Computed values

Sc8CTe4S3 (space group R-3m) by r2SCAN → occupation n_5p per Te atom 4.7, tellurium 5p band centre (filled states only, Fermi level at zero) -3.81 eV, occupation n_3p per S atom 4.8, sulfur 3p band centre (filled states only, Fermi level at zero) -5.56 eV
cubic TaNiIrAl intermetallic (space group F4̄3m, #216) by r2SCAN → occupation n_5d per Ta atom 4.0, tantalum 5d band centre (filled states only, Fermi level at zero) -3.72 eV, occupation n_3d per Ni atom 8.9, nickel 3d band centre (filled states only, Fermi level at zero) -2.29 eV, occupation n_5d per Ir atom 8.0, iridium 5d band centre (filled states only, Fermi level at zero) -4.09 eV